Calculations on MgBeMn$_2$Te$_4$ (Cm) with SevenNet-l3i5 (machine-learned potential) (remark: doubtful) yield a unit cell volume of 485.2 Å³ and a number of formula units Z of 2.